First-principles data

bromellite (BeO), boron–hydrogen defect pair (B_Be–H_i) | DFT-HSE06 (remark: B_Be–H_i(-4) may not be converged) | binding energy (positive if they attract) (B_Be(-3) + H_i(-1) → B_Be–H_i(-4)) 0.69 eV